Calculated properties

When SnGeSiO$_{6}$ (space group P2) is calculated with CHGNet 0.3.0 (machine-learned potential), the cell volume V (9 atoms) is 160.4 Å³. We ran PBE on CsCuMgTe2 (space group I-4m2) and found that its cell volume V is 324.4 Å³, its number of atoms in the cell is 10 and its volume per atom is 32.44 Å³. We ran PBE on PdCuTi4 (space group P4/mmm) and found that its cell volume V (6 atoms) is 110.3 Å³ and its volume per atom is 18.39 Å³. We ran HSE06 on NaSrPbNbO$_{6}$ (space group F-43m) and found that its cell volume V is 541.7 Å³ and its number of atoms in the cell is 40. We ran PBEsol on the Mn-Co-Pd-Au compound MnCoPdAu$_{6}$ (space group Cm) and found that its cell volume V is 283.3 Å³ and its number of atoms in the cell is 18. We ran PBEsol on B1 BaO and found that its cell volume V is 165.4 Å³ and its number of formula units Z is 4. We ran r2SCAN on the Cd-Pt-Au compound CdPtAu$_{6}$ (space group I4/mmm) and found that its cell volume V (Z = 2) is 279.8 Å³ and its volume per atom is 17.49 Å³. When the Ca-La compound Ca$_{4}$La (space group R-3m) is calculated with PET-OMat-S (machine-learned potential), the cell volume V (hexagonal axes) is 613.2 Å³, the number of formula units Z is 3 and the volume per atom is 40.88 Å³. We ran PBEsol on YAsS (space group Pnma) and found that its cell volume V is 241.2 Å³ and its number of atoms in the cell is 12. We ran HSE06 on AlB$_{2}$P$_{2}$As (space group Imm2) and found that its cell volume V is 178.6 Å³ and its number of atoms in the cell is 12. When the Sc-Rh-Pb-Al compound Sc$_{2}$Rh$_{4}$PbAl (space group P4/mmm) is calculated with rev-vdW-DF2, the cell volume V is 129.9 Å³, the number of formula units Z is 1 and the volume per atom is 16.24 Å³. When Bi2SbS (space group R-3m) is calculated with PBEsol, the cell volume V (hexagonal axes, Z = 3) is 330.9 Å³ and the volume per atom is 27.58 Å³.